compound  space group  method  bandwidth W of the frontier d states [eV]  magnitude of the largest tight-binding hopping matrix element of the frontier d bands [eV]  on-site energy spread within the frontier d manifold [eV]
elpasolite FeNaK2F6  -  DFT-PBEsol  1.62  0.029  1.45
VLi7F9  Cm  DFT-PBEsol  2.17  0.549  0.15